First-principles data

According to PET-OMAD-S (machine-learned potential), tetragonal ordered GaAs0.8Sb0.2 in I-4m2 has a frequency of the lowest Γ-point optical mode (negative values denote imaginary frequencies) of 51.79 cm⁻¹, a mean linear thermal expansivity at 300 K of 6.121 ×10⁻⁶ K⁻¹, a thermodynamic Grüneisen parameter γth at 300 K of 0.664, a Cp(300 K) of 47.08 J/(mol K) and a 298.15 K entropy of 71.06 J/(mol K).
According to r²SCAN, tetragonal W3Ta in P4/mmm has a frequency of the lowest Γ-point optical mode (negative values denote imaginary frequencies) of 149.7 cm⁻¹, a mean linear thermal expansivity at 300 K of 4.485 ×10⁻⁶ K⁻¹, a thermodynamic Grüneisen parameter γth at 300 K of 1.611, a Cp(300 K) of 96.44 J/(mol K) and a 298.15 K entropy of 131.96 J/(mol K).
According to GGA-PBEsol, HfTiB4 in P6/mmm has a frequency of the lowest Γ-point optical mode (negative values denote imaginary frequencies) of 228.7 cm⁻¹, a mean linear thermal expansivity at 300 K of 4.695 ×10⁻⁶ K⁻¹, a CTE perpendicular to c at 300 K of 3.774 ×10⁻⁶ K⁻¹, a linear thermal expansion coefficient parallel to the c axis at 300 K of 6.538 ×10⁻⁶ K⁻¹, a thermodynamic Grüneisen parameter γth at 300 K of 1.320 and a Cp(300 K) of 92.34 J/(mol K).
At the LDA level, cubic TiNbMo2 in Fm-3m shows a frequency of the lowest Γ-point optical mode (negative values denote imaginary frequencies) of 185.5 cm⁻¹, a mean linear thermal expansivity at 300 K of 6.715 ×10⁻⁶ K⁻¹, a thermodynamic Grüneisen parameter γth at 300 K of 1.721, a Cp(300 K) of 96.64 J/(mol K) and a 298.15 K entropy of 120.60 J/(mol K).
At the GGA-PBEsol level, A15 Ta3Pt shows a frequency of the lowest Γ-point optical mode (negative values denote imaginary frequencies) of 65.17 cm⁻¹, a mean linear thermal expansivity at 300 K of 6.088 ×10⁻⁶ K⁻¹, a thermodynamic Grüneisen parameter γth at 300 K of 1.832, a Cp(300 K) of 100.32 J/(mol K) and a 298.15 K entropy of 160.76 J/(mol K).
At the GGA-PBEsol level, cubic LiCdBi in F-43m shows a frequency of the lowest Γ-point optical mode (negative values denote imaginary frequencies) of 112.4 cm⁻¹, a mean linear thermal expansivity at 300 K of 16.07 ×10⁻⁶ K⁻¹, a thermodynamic Grüneisen parameter γth at 300 K of 1.193, a Cp(300 K) of 73.08 J/(mol K) and a 298.15 K entropy of 131.10 J/(mol K).
At the GGA-PBEsol level, Ti2N2S in P-3m1 shows a frequency of the lowest Γ-point optical mode (negative values denote imaginary frequencies) of 158.1 cm⁻¹, a mean linear thermal expansivity at 300 K of 8.624 ×10⁻⁶ K⁻¹, a CTE perpendicular to c at 300 K of 7.126 ×10⁻⁶ K⁻¹, a linear thermal expansion coefficient parallel to the c axis at 300 K of 11.62 ×10⁻⁶ K⁻¹, a thermodynamic Grüneisen parameter γth at 300 K of 1.756 and a Cp(300 K) of 96.70 J/(mol K).
At the r²SCAN level, tetragonal NbSi4C5 in I-4m2 shows a frequency of the lowest Γ-point optical mode (negative values denote imaginary frequencies) of 133.1 cm⁻¹, a mean linear thermal expansivity at 300 K of 0.878 ×10⁻⁶ K⁻¹, a thermodynamic Grüneisen parameter γth at 300 K of 0.247, a Cp(300 K) of 153.4 J/(mol K) and a 298.15 K entropy of 129.1 J/(mol K).